Calculated properties

Task: estimate the r2SCAN result for CsAu2Sn2 (space group C2/m).
Answer: volume of the unit cell (Z = 2) 328.2 Å³

Task: estimate the r2SCAN result for V₅Cr₄Au (space group P4/mmm).
Answer: cell volume V 134.3 Å³ and number of formula units Z 1